Simulation summary

We ran r²SCAN+U on Co1 F6 K1 Sb1 (P3) and found that its saturation magnetisation μ_0M_s is 0.26 T.

When F5 Fe1 Pu1 (C2/c) is calculated with r²SCAN+U, the DOS effective mass md* of the conduction band is 35 m0, the NC (300 K) is 5.1e+21 per cm³, the energy of the next same-spin conduction band above the lowest conduction band is 0.00 eV, the valence-band density-of-states effective mass is 49 m0, the valence band effective density of states Nv at 300 K is 8.5e+21 per cm³ and the energy separation to the next valence band of the same spin is 0.00 eV.

We ran r²SCAN with spin–orbit coupling on electron transport in Na2 Se2 (P63/mmc) (remark: The undoped crystal's own electrons and holes change the coefficient by 10 μV/K or more up to 10¹⁸ per cm³ at 900 K, and the second set's often at heavier doping and lower temperature too. Those values hang on the gap, and on giving electrons and holes the same relaxation time. r2SCAN usually makes a gap too narrow. HSE06 gives these bands a gap of 1.27 eV) and found that its absolute Seebeck coefficient S(T = 300 K) at doping level N = 1e+18 cm⁻³ is -358 uV/K, its absolute Seebeck coefficient S(T = 300 K) at doping level N = 1e+19 cm⁻³ is -173 uV/K and its absolute Seebeck coefficient S(T = 300 K) at doping level N = 1e+20 cm⁻³ is -58 uV/K.

When Dy2Be2GeO7 (P-421m) is calculated with r²SCAN shifted to the HSE06 gap (remark: 4f levels left out), the lowest photon energy with direct absorption coefficient α_dir ≥ 1 μm⁻¹ is 6.36 eV, the calculated offset of the absorption onset above the band gap is 0.01 eV, the lowest photon energy with direct absorption coefficient α_dir ≥ 10 μm⁻¹ is 7.17 eV, the α at 589 nm (direct transitions only) is 0.00 per μm and the ideal solar conversion efficiency of a 0.5 micron thick PV cell without phonon-assisted absorption is 0.0 %.

We ran optB86b-vdW on Pb4CdSTe4 (R-3m) (+3% uniaxial strain along [1-100], other dimensions held) and found that its calculated band gap Eg is 0.57 eV.

When Al1 Cu1 La4 (P4/mmm) is calculated with DFT-PBEsol, the wavenumber of the lowest-lying optical phonon at the Brillouin zone centre (negative if imaginary) is 40.58 cm^-1.

We ran r²SCAN+U on Ca1 Mg6 Ni1 O8 (P4/mmm) and found that its phonon cut-off frequency ν_max is 716 cm^-1, its highest LO phonon frequency at Γ is 706 cm^-1, its average phonon frequency ⟨ω⟩ is 364 cm^-1, its θD (from mean phonon frequency) is 698 K, its maximum phonon gap is 19 cm^-1 and its zero-point energy is 67.6 meV atom⁻¹.

We ran DFT (LDA) on Co1 Cu4 Fe1 Ta2 (Cmmm) and found that its electronic DOS in a window of about ±0.2 eV centered on the Fermi energy is 0.497 states/eV per atom.

We ran DFT (r2SCAN) on Fe2 Mg8 O11 (P-3m1) and found that its V/N is 10.0 Å³/atom.

When Cl2 F2 Ta1 (Immm) is calculated with r²SCAN+rVV10, the heat of formation is -2.50 eV atom⁻¹.

We ran DFT (r2SCAN) on Cu1 Pt4 Sc5 (P4/mmm) and found that its 3d orbital population per Sc atom (occupied states) is 1.8, its band center ε_3d − EF of occupied Sc states is -2.85 eV, its 5d orbital population per Pt atom (occupied states) is 9.0, its band center ε_5d − EF of occupied Pt states is -3.90 eV, its 3d orbital population per Cu atom (occupied states) is 9.7 and its band center ε_3d − EF of occupied Cu states is -3.24 eV.

When F4 Hg1 Pb1 (I4/mcm) is calculated with DFT (r2SCAN), the heat of formation is -2.09 eV atom⁻¹.

We ran hybrid DFT (HSE06) on As2 Pt1 Y2 (P63mc) and found that its calculated band gap Eg is 0.00 eV.

We ran hybrid DFT (HSE06) on CoSn (Cmcm) and found that its electronic DOS in a window of about ±0.4 eV centered on the Fermi energy is 0.413 states/eV per atom and its maximum phonon frequency at Γ (simulation cell) is 259.1 cm^-1.

We ran hybrid DFT (HSE06) on C8H14ClNO (P21) and found that its calculated band gap Eg is 5.06 eV.

When Al1 Ca2 Nb1 O6 (Fm-3m) is calculated with DD-r²SCANH with spin-orbit coupling, the calculated band gap Eg is 5.46 eV.

We ran hybrid DFT (HSE06) on Co3 Fe12 Ni1 (Pm-3m) and found that its calculated band gap Eg is 0.00 eV.

When Hf2 N2 O1 (P1) is calculated with r²SCAN shifted to the HSE06 gap, the RI (long-wavelength limit) is 2.47, the optical dielectric constant is 6.11, the real part of the complex refractive index at 589 nm is 2.57, the long-wavelength Δn is 0.020, the Δn(589 nm) is 0.025 and the Abbe number is 21.

We ran DFT (r2SCAN) on Ni2RuPtAl4 (R-3m) and found that its ε2^inter(0.5 eV) is 59, its ε2^inter(0.75 eV) is 33, its ε2^inter(1 eV) is 38, its ε2^inter(1.25 eV) is 26, its ε2^inter(1.5 eV) is 17 and its ε2^inter(2 eV) is 11.

We ran r²SCAN with HSE06 band edges on a Ca self-interstitial (Ca(i)) in Ca1 O4 Zn3 (Cm) (at the defect's most favorable μ limit) (remark: further charges may be stable) and found that its charge-state +2 formation energy (EF at the VB maximum) is -2.74 eV and its charge-state 0 formation energy (EF at the VB maximum) is 3.09 eV.

We ran LDA (VWN) on B2 NiAl (Pm-3m) (remark: doubtful: it includes the strain energy of another functional's geometry) and found that its relative energy E_rel vs. the CuPt-type polymorph is -269.3 meV atom⁻¹.

We ran WC on ordered Cs0.5Na0.5Cl (P4/nmm) (remark: doubtful: it includes the strain energy of another functional's geometry) and found that its heat of formation is -1.90 eV atom⁻¹.

When Nb2 Ni1 S6 (C2/m) is calculated with r²SCAN+rVV10, the C46 is -3.7 GPa.

When p-type conduction in Ge1 Mg1 Sb2 (I-42d) is calculated with r²SCAN with spin–orbit coupling (remark: The undoped crystal's own electrons and holes change the coefficient by 10 μV/K or more up to 10¹⁸ per cm³ at 600 K and up to 10¹⁹ at 900 K, and the second set's often at heavier doping and lower temperature too. Those values hang on the gap, and on giving electrons and holes the same relaxation time. r2SCAN usually makes a gap too narrow. HSE06 gives these bands a gap of 0.87 eV), the absolute Seebeck coefficient S(T = 600 K) at doping level N = 1e+18 cm⁻³ is 474 uV/K, the absolute Seebeck coefficient S(T = 600 K) at doping level N = 1e+19 cm⁻³ is 298 uV/K, the absolute Seebeck coefficient S(T = 600 K) at doping level N = 1e+20 cm⁻³ is 152 uV/K and the absolute Seebeck coefficient S(T = 600 K) at doping level N = 1e+21 cm⁻³ is 55 uV/K.